Simulation summary

Within r2SCAN+U, Sr2AmMoO6 (P21/c) is found to have a cell volume V (20 atoms) of 287.4 Å³ and a volume per atom of 14.37 Å³.

MgZrAuAg (F-43m) was studied in mBEEF, where its unit cell volume equals 295.3 Å³ and its number of atoms in the cell equals 16.

Within r2SCAN meta-GGA, Ba6Al2Te3O18 (Immm) is found to have a volume of the conventional unit cell of 783.6 Å³ and a number of formula units Z of 2.

Within r2SCAN+rVV10+SOC, LaRhSn3 (I4mm) is found to have a unit-cell volume (10 atoms) of 247.3 Å³ and a volume per atom of 24.73 Å³.

Within HSE06 hybrid DFT, BaAu2SnSe4 (I222) is found to have a conventional cell volume of 484.0 Å³, a number of atoms in the cell of 16 and a volume per atom of 30.25 Å³.

Within MACE-MPA-0 (machine-learned potential), copper(II) oxide (CuO) (P42/mmc) is found to have a cell volume (4 atoms) of 44.76 Å³ and a volume per atom of 11.19 Å³.

Within r2SCAN meta-GGA, Y3C2 (P-3m1) is found to have a unit cell volume of 106.4 Å³ and a number of formula units Z of 1.

KNaMnI4 (P-4) was studied in r2SCAN meta-GGA, where its unit cell volume (14 atoms) equals 621.6 Å³.